| crystal | space group | method | m_e* (DOS) [m0] | electron effective density of states (Nc) at 300 K [cm⁻³] | energy separation between the two lowest conduction bands [eV] | hole effective mass m_h* [m0] | m_dh* [m0] | VB effective density of states at 300 K [cm⁻³] |
|---|---|---|---|---|---|---|---|---|
| Ga2SiF6 | Fm-3m | r2SCAN meta-GGA | 1.4 | 4.3e+19 | 0.94 | 1.6 | 5.6 | 3.4e+20 |